First-principles data

NbZnIn2 (P4/mmm) | MACE-MPA-0 (machine-learned potential) (remark: without LO-TO splitting) | highest Γ-point phonon frequency 195 cm⁻¹
Nd2B6O10(OH)4·H2O (C2/c) | r²SCAN+rVV10 | electron band mass 4.00 m0
CaGe (Cmcm) | r2SCAN | Drude plasma frequency in the a direction 3.0 eV | ħω_p,b 2.1 eV | ωp (E ∥ c) 3.6 eV
ordered Rb0.5K2.5As (P3m1) | r²SCAN+rVV10 | splitting of the top two valence bands 0.02 eV
RuAl(100) [Pm-3m] deposited on SrNb4O6(001) [P4/mmm] | r²SCAN+rVV10 | W_sep 3.51 J m-2 | minimum interfacial distance 2.15 Å | ΔΦ (RuAl relative to SrNb4O6) 1.60 eV
NaLuCl4 (Pbcn) | r²SCAN+rVV10 | formation enthalpy -2.47 eV atom⁻¹
Ru2TaGe (I4/mmm) | r2SCAN | Re εr at 633 nm wavelength 23 | imaginary part of the dielectric constant at a wavelength of 633 nm 20
Rb2ThAu2S4 (C2/m) | r²SCAN+SOC | V/N 27.0 A^3/atom
TmNi2Si2 (I4/mmm) | r2SCAN (remark: 4f levels left out) | calculated bandgap energy 0.00 eV
BaTi2Se5 (P21/m) | r2SCAN | formation enthalpy -1.56 eV atom⁻¹
Cu3MgCr4O12 (Im-3) | r²SCAN+U | modulus of rigidity 109 GPa | elastic modulus 282 GPa | Poisson's coefficient ν 0.29 | ρ 5.47 g/cm3 | bulk modulus B 227 GPa | universal anisotropy 0.01
Hf3Ti2C2N3(010) surface (Imm2), 6.7 Å thick layer | PBEsol | specific surface energy 1.68 J m-2
Mg3SeS2 (Immm) | r2SCAN | average phonon frequency of the Mg atoms 214 cm⁻¹ | average phonon frequency of the Se atoms 144 cm⁻¹ | average phonon frequency of the S atoms 222 cm⁻¹
ordered CaCu2As0.5P1.5 (P-4m2) | r2SCAN | formation enthalpy -0.61 eV atom⁻¹
Ti7Rh10Ga3 (Cm) | r2SCAN | ρ 9.13 g/cm3 | cohesive energy per atom 5.64 eV atom⁻¹ | Fermi-level density of states 0.652 per eV per atom
(CH4)8(CS2) (P1) | r²SCAN+rVV10 | ρ 0.79 g/cm3 | energy relative to competing phases 23 meV per atom | cohesive energy per atom 3.71 eV atom⁻¹